Simulation summary

Q: What does MS-PBEl give for hexagonal TiTe2 (#186)?
A: The D(E) averaged from about 0.2 eV below to about 0.2 eV above E_F is 0.428 states/eV per atom.

Q: What does vdW-DF3-opt1 give for trigonal Al2Ga2NSb3 (#156)?
A: The D(E) averaged from about 0.2 eV below to about 0.2 eV above E_F is 0.124 states/eV per atom.

Task: estimate the DFT-HSE06 result for cubic GaOs (#221) (on the lattice of FeGa).
Answer: D(E) averaged from about 0.2 eV below to about 0.2 eV above E_F 0.628 states/eV per atom and mean carrier speed at the Fermi energy 7.132 10⁵ m/s

Q: What does r²SCAN-L give for trigonal V6O (#162) (on the lattice of Ti6O)?
A: The D(E) averaged from about 0.2 eV below to about 0.2 eV above E_F is 2.007 states/eV per atom.